First-principles data

[r2SCAN] zavaritskite (BiOF): E_hull = 23 meV/atom, cohesive energy = 3.92 eV atom⁻¹, mass per unit volume = 8.88 g/cc, formation energy with SOC = -1.747 eV atom⁻¹; vs experimental value: density = 9 g/cm³ (zavaritskite, measured specific gravity)